DFT results

DFT (PBEsol) predicts that Ga<sub>2</sub>NSb (space group Pmc2<sub>1</sub>) (-2.4% uniaxial deformation along [100]) has a softest optical mode frequency at q = 0 (negative if unstable) of 39.92 cm-1.
r2SCAN meta-GGA gives Ba2Au4Sn3Sb (space group P-4m2) a V<sub>zz</sub>(Ba) of 1.91 ×10²¹ V/m², a barium electric field gradient (EFG) asymmetry parameter of 0.62, a magnitude of the Ba quadrupole coupling constant of 10.9 MHz, a highest nuclear quadrupole resonance frequency of barium of 5.79 MHz, a V<sub>zz</sub>(Sb) of -16.0 ×10²¹ V/m² and an antimony electric field gradient (EFG) asymmetry parameter of 0.00.
r2SCAN meta-GGA predicts that Pb<sub>4</sub>Y<sub>3</sub>BiO<sub>14</sub> (space group R-3m) has a V<sub>zz</sub>(Y) of -7.67 ×10²¹ V/m², an yttrium electric field gradient (EFG) asymmetry parameter of 0.20, a V<sub>zz</sub>(Bi) of -17.9 ×10²¹ V/m², a bismuth electric field gradient (EFG) asymmetry parameter of 0.00, a magnitude of the Bi quadrupole coupling constant of 183 MHz and a highest nuclear quadrupole resonance frequency of bismuth of 30.5 MHz.
r2SCAN meta-GGA predicts that YIrB (space group P-6m2) has a bare plasma frequency ω<sub>pl</sub> of 5.63 eV, a r.m.s. Fermi speed of 5.17 ×10⁵ m/s, a product of resistivity and mean free path of 8.94 ×10⁻¹⁶ Ω m², a minimum plasma energy ħω_p of 4.13 eV, a maximum plasma energy ħω_p of 6.25 eV and a ρ<sub>0λ</sub> along the best axis of 7.97 ×10⁻¹⁶ Ω m².
the study of a defect in DD-RSH-CAM (with r2SCAN's lattice and size correction) predicts that a N dopant on an O site in K<sub>2</sub>Tl<sub>2</sub>V<sub>2</sub>O<sub>7</sub> (space group P-3m1) has an E<sub>A</sub> − E<sub>VBM</sub> of the defect (DD-RSH-CAM) of 0.95 eV and a distance of the deepest charge transition level from the closer band edge, calculated with DD-RSH-CAM of 0.95 eV.
r2SCAN meta-GGA predicts that NaGeNbO<sub>5</sub> (space group P2<sub>1</sub>/c) has a bulk elastic modulus of 81 GPa.
HSE06 hybrid DFT predicts that O vacancy in amorphous SiO2 (remark: this method missed its lab check; a learned potential made the glass; HSE06 spreads holes too much in silica; often inside a band) has a standard deviation of the site distribution of vertical levels for the +1 to +2 transition, referenced to the valence band top of 0.95 eV and a standard deviation of the site distribution of vertical levels for the 0 to +1 transition, referenced to the valence band top of 0.07 eV.
r2SCAN+U+rVV10 gives CoOF<sub>3</sub> (space group C2/m) an elastic stiffness constant C<sub>44</sub> of 2.2 GPa, an elastic stiffness constant C<sub>55</sub> of 7.0 GPa, an elastic stiffness constant C<sub>66</sub> of 31.4 GPa, an elastic stiffness constant C<sub>15</sub> of -4.1 GPa, an elastic stiffness constant C<sub>25</sub> of 0.4 GPa and an elastic stiffness constant C<sub>35</sub> of 0.0 GPa.
r2SCAN meta-GGA gives Mo<sub>3</sub>B<sub>2</sub> (space group P4/mbm) a DOS(E<sub>F</sub>) of 0.47 per eV per atom.
r2SCAN+rVV10 with HSE06 band edges gives I41md NbP(103) on Pnma Sb2S3(101) (remark: this method failed a lab check: a barrier's change between two metals on one substrate) a φ<sub>Bn</sub> of 0.534 eV and a φ<sub>Bp</sub> of 1.25 eV.
r2SCAN meta-GGA predicts that magnesium tungstate (MgWO<sub>4</sub>) (space group Pbcn) (for T = 300 K) has a wavenumber below which vibrational modes carry 50% of the heat current of 67 cm-1 and a wavenumber below which vibrational modes carry 90% of the heat current of 226 cm-1.
r2SCAN meta-GGA gives Mg<sub>4</sub>Pd<sub>5</sub>Bi<sub>4</sub> (space group R3m) a DOS at E<sub>F</sub> with SOC of 0.37 per eV per atom.
r2SCAN with spin–orbit coupling predicts that holes in Pr<sub>2</sub>BiN (space group P4/nmm) (remark: The undoped crystal's own electrons and holes change the coefficient by 10 μV/K or more up to 10²⁰ per cm³ at 300 K, up to 10²¹ at 600 K and up to 10²¹ at 900 K, and the second set's often at heavier doping and lower temperature too. Those values, of which some even have their sign reversed, hang on the overlap, and on giving electrons and holes the same relaxation time. r2SCAN can close a real gap. In the DFT code and without spin-orbit coupling, HSE06 gives these bands no gap) has a Seebeck coefficient (1e+18 cm⁻³ doping, 600 K) of 1 uV/K, a Seebeck coefficient (1e+19 cm⁻³ doping, 600 K) of 2 uV/K, a Seebeck coefficient (1e+20 cm⁻³ doping, 600 K) of 10 uV/K and a Seebeck coefficient (1e+21 cm⁻³ doping, 600 K) of 49 uV/K.
PBE0 predicts that cubic manganese hexafluorozirconate (space group Fm-3m) (ε<sub>biax</sub> = -1% in the (001) plane) has a largest single-site spin moment (m<sub>max</sub>) of 4.459 Bohr magnetons, a strain energy E<sub>s</sub> of 2.128 meV/atom and a mean biaxial stress (tension positive) of -2.000 GPa.
HSE06 with spin–orbit coupling gives Al0.0625Ga0.9375Sb/InAs on In0.0625Al0.9375Sb(001) an E<sub>c</sub>(second layer) - E<sub>c</sub>(first layer) of -0.833 eV, an E<sub>v</sub>(first layer) - E<sub>v</sub>(second layer) of 0.494 eV, a theoretical E<sub>g</sub>(first layer) of 0.477 eV and a theoretical E<sub>g</sub>(second layer) of 0.139 eV.
r2SCAN meta-GGA gives CuZn<sub>2</sub>GaS<sub>4</sub> (space group I-42m) a magnitude of the Zn quadrupole coupling constant of 0.595 MHz, a highest nuclear quadrupole resonance frequency of zinc of 0.179 MHz, a V<sub>zz</sub>(Ga) of -0.28 ×10²¹ V/m², a gallium electric field gradient (EFG) asymmetry parameter of 0.00, a magnitude of the Ga quadrupole coupling constant of 1.15 MHz and a highest nuclear quadrupole resonance frequency of gallium of 0.576 MHz.
r2SCAN meta-GGA gives YCoZn<sub>4</sub> (space group Pmma) a shortest Co–Zn bond length of 2.34 Å and a shortest Y–Co bond length of 2.66 Å.
r2SCAN+rVV10 predicts that LiInBr4 (space group P-42c) has an E_above_hull of 45 meV/atom, a cohesion energy of 2.90 eV per atom and a theoretical density of 3.92 g cm⁻³.
r2SCAN with HSE06 band edges gives C on N's site in CuAu-ordered GaAlN2 (space group P-4m2) (in the growth that favours it most) a formation energy E<sub>f</sub> of the defect with charge +2 for a Fermi level at the top of the valence band of 3.18 eV, a formation energy E<sub>f</sub> of the defect with charge 0 for a Fermi level at the top of the valence band of 3.15 eV and a formation energy E<sub>f</sub> of the defect with charge -1 for a Fermi level at the top of the valence band of 4.66 eV.
r2SCAN meta-GGA gives NbNiAu (space group C2/m) a V<sub>zz</sub>(Nb) of 1.14 ×10²¹ V/m², a magnitude of the Nb quadrupole coupling constant of 8.80 MHz, a highest nuclear quadrupole resonance frequency of niobium of 1.38 MHz, a V<sub>zz</sub>(Ni) of 2.49 ×10²¹ V/m² and a nickel electric field gradient (EFG) asymmetry parameter of 0.33.
optB88-vdW gives Ga<sub>2</sub>AlB<sub>2</sub>N<sub>5</sub> (space group Imm2) a heat of formation of -0.89 eV per atom.
r2SCAN+rVV10 gives P-421m BaTe3(100) on F-43m CdTe(111)B a work of separation of 0.63 J m⁻², a minimum atom–atom distance between film and substrate of 2.77 Å and a dipole potential step across the interface of -0.53 eV.
r2SCAN+rVV10 gives Zn<sub>3</sub>MnTe<sub>4</sub> (space group P-43m) an E_above_hull of 18 meV/atom, a cohesion energy of 2.84 eV per atom, a theoretical density of 5.47 g cm⁻³ and a formation energy with SOC of -0.515 eV per atom.
r2SCAN+rVV10 predicts that Cs<sub>3</sub>Sc<sub>3</sub>PaSe<sub>8</sub> (space group R-3m) has a mean atoms-in-molecules (AIM) basin volume for Cs of 36.7 Å³, a mean atoms-in-molecules (AIM) basin volume for Sc of 11.0 Å³, a mean atoms-in-molecules (AIM) basin volume for Pa of 21.1 Å³ and a mean atoms-in-molecules (AIM) basin volume for Se of 36.2 Å³.